Calculated properties

crystal, symmetry, theory, result
Sr2HfPbO6, Amm2, DFT-PBEsol, cell volume V 293.5 Å³; number of atoms in the cell 20
PdY2, #62, DFT-r2SCAN, unit-cell volume 306.2 Å³; number of atoms in the cell 12; volume per atom 25.52 Å³
CrSc3O6, #148, DFT-r2SCAN, "cell volume (hexagonal axes, 60 atoms) 679.8 Å³"
RuZr2B, #194, PET-MAD-S 1.6 (machine-learned potential), volume of the unit cell 132.6 Å³; number of atoms in the cell 8